At the DFT-PBE level, LaAl2Ge2 (P-3m1) shows a volume of the conventional unit cell of 115.2 Å³ and a number of formula units Z of 1.
At the WC level, TlNaAg2Se2 (P-3m1, no. 164) shows a volume of the conventional unit cell of 141.5 Å³ and a number of formula units Z of 1.
At the DFT-PBE level, indium oxide (In2O3) (C2/m, no. 12) shows a volume of the conventional unit cell (20 atoms) of 288.9 Å³.
According to DFT-r2SCAN, MgRuSn4 (I4/mcm, no. 140) has a volume of the conventional unit cell (Z = 4) of 519.4 Å³ and a volume per atom of 21.64 Å³.
According to r²SCAN+D4, Te2Se (P63mc, no. 186) has a volume of the conventional unit cell of 183.8 Å³ and a number of formula units Z of 2.
At the OFR2 level, L12 ZrPt3 (Pm-3m, no. 221) shows a volume of the conventional unit cell of 64.26 Å³ and a number of atoms in the cell of 4.
According to SevenNet-l3i5 (machine-learned potential), trigonal tellurium has a volume of the conventional unit cell of 106.3 Å³ and a number of atoms in the cell of 3.
At the HSE12s level, In3GaS3Se3 (R3, no. 146) shows a volume of the conventional unit cell (hexagonal axes) of 675.1 Å³ and a number of atoms in the cell of 30.